{"formula": "MgRuB", "sg": "Fddd", "xc": "r²SCAN", "colour CIELAB (L*)": 76, "colour CIELAB (a*)": 0.00, "colour CIELAB (b*)": 2, "colour CIELAB (C*)": 2}
{"formula": "SrPdRuO6", "sg": "P312", "xc": "r²SCAN", "colour CIELAB (L*)": 57, "colour CIELAB (a*)": 1, "colour CIELAB (b*)": 1, "colour CIELAB (C*)": 1}
{"formula": "Sr4Cu3Ga", "sg": "Pmm2", "xc": "r²SCAN", "colour CIELAB (L*)": 81, "colour CIELAB (a*)": -5, "colour CIELAB (b*)": 13, "colour CIELAB (C*)": 14}
{"formula": "SrZnGa2Si", "sg": "Imm2", "xc": "r²SCAN", "colour CIELAB (L*)": 79, "colour CIELAB (a*)": -1, "colour CIELAB (b*)": -4, "colour CIELAB (C*)": 4}
{"formula": "Rh₆Zn₅Ga", "sg": "Cmmm", "xc": "r²SCAN", "colour CIELAB (L*)": 75, "colour CIELAB (a*)": -2, "colour CIELAB (b*)": -3, "colour CIELAB (C*)": 3}
{"formula": "CaY₃Zr₂N₆", "sg": "C2/m", "xc": "r²SCAN", "colour CIELAB (L*)": 53, "colour CIELAB (a*)": -8, "colour CIELAB (b*)": -5, "colour CIELAB (C*)": 10}
{"formula": "Pr₂AuP₃", "sg": "Pnma", "xc": "r²SCAN", "colour CIELAB (L*)": 73, "colour CIELAB (a*)": -2, "colour CIELAB (b*)": 0.00, "colour CIELAB (C*)": 2}
{"formula": "Y₂AuGa", "sg": "P4/mmm", "xc": "r²SCAN", "colour CIELAB (L*)": 80, "colour CIELAB (a*)": 0.00, "colour CIELAB (b*)": 8, "colour CIELAB (C*)": 8}
{"formula": "Zr₄CuGa₃", "sg": "Pmm2", "xc": "r²SCAN", "colour CIELAB (L*)": 69, "colour CIELAB (a*)": 5, "colour CIELAB (b*)": 0.00, "colour CIELAB (C*)": 5}
{"formula": "Y₃RhPtIn₃Ge", "sg": "P6̄", "xc": "r²SCAN", "colour CIELAB (L*)": 76, "colour CIELAB (a*)": 1, "colour CIELAB (b*)": 2, "colour CIELAB (C*)": 3}
{"formula": "MgCu₂Si", "sg": "Cmcm", "xc": "r²SCAN", "colour CIELAB (L*)": 82, "colour CIELAB (a*)": -6, "colour CIELAB (b*)": 13, "colour CIELAB (C*)": 14}
{"formula": "AuZn₆Ga", "sg": "P1̄", "xc": "r²SCAN", "colour CIELAB (L*)": 86, "colour CIELAB (a*)": -1, "colour CIELAB (b*)": -3, "colour CIELAB (C*)": 3}
{"formula": "Sc6Zn2Ga", "sg": "Immm", "xc": "r²SCAN", "colour CIELAB (L*)": 78, "colour CIELAB (a*)": 0.00, "colour CIELAB (b*)": 5, "colour CIELAB (C*)": 5}
{"formula": "Y2C", "sg": "Cmcm", "xc": "r²SCAN", "colour CIELAB (L*)": 67, "colour CIELAB (a*)": 2, "colour CIELAB (b*)": 4, "colour CIELAB (C*)": 5}
{"formula": "VRhIr₂", "sg": "Cmcm", "xc": "r²SCAN", "colour CIELAB (L*)": 86, "colour CIELAB (a*)": -1, "colour CIELAB (b*)": -2, "colour CIELAB (C*)": 2}
{"formula": "Pd5Au6Sn", "sg": "Immm", "xc": "r²SCAN", "colour CIELAB (L*)": 81, "colour CIELAB (a*)": 1, "colour CIELAB (b*)": 6, "colour CIELAB (C*)": 6}
{"formula": "CaLaCuAu", "sg": "F4̄3m", "xc": "r²SCAN", "colour CIELAB (L*)": 75, "colour CIELAB (a*)": 2, "colour CIELAB (b*)": 6, "colour CIELAB (C*)": 7}
{"formula": "Mg₃PdAu₂Ga₃", "sg": "P6̄2m", "xc": "r²SCAN", "colour CIELAB (L*)": 82, "colour CIELAB (a*)": 9, "colour CIELAB (b*)": -2, "colour CIELAB (C*)": 9}
{"formula": "TiVW14", "sg": "Cmmm", "xc": "r²SCAN", "colour CIELAB (L*)": 79, "colour CIELAB (a*)": 1, "colour CIELAB (b*)": 3, "colour CIELAB (C*)": 3}
{"formula": "Nb₂MoRu", "sg": "P4/mmm", "xc": "r²SCAN", "colour CIELAB (L*)": 84, "colour CIELAB (a*)": 0.00, "colour CIELAB (b*)": 4, "colour CIELAB (C*)": 4}
{"formula": "Ti₂NiIrCu₂Al₂", "sg": "P4̄m2", "xc": "r²SCAN", "colour CIELAB (L*)": 75, "colour CIELAB (a*)": 4, "colour CIELAB (b*)": 4, "colour CIELAB (C*)": 6}
{"formula": "La₂Ni₃ZnSn₄", "sg": "P4̄m2", "xc": "r²SCAN", "colour CIELAB (L*)": 73, "colour CIELAB (a*)": 0.00, "colour CIELAB (b*)": 2, "colour CIELAB (C*)": 2}
{"formula": "MgCu₂Zn", "sg": "P4/mmm", "xc": "r²SCAN", "colour CIELAB (L*)": 76, "colour CIELAB (a*)": 17, "colour CIELAB (b*)": -13, "colour CIELAB (C*)": 21}
{"formula": "Sc₂SeS", "sg": "R3̄m", "xc": "r²SCAN", "colour CIELAB (L*)": 78, "colour CIELAB (a*)": -7, "colour CIELAB (b*)": 46, "colour CIELAB (C*)": 46}